Computed values

Compound & Symmetry & Method & E_hull [meV per atom] & Cohesive energy E_c [eV atom⁻¹] & Volumetric mass density [g/cm^3] & Formation energy per atom including spin-orbit coupling [eV atom⁻¹] \\
\hline
PdRaO3 & P63/mmc, hexagonal & r²SCAN & 0.0 & 4.42 & 8.10 & -1.600 \\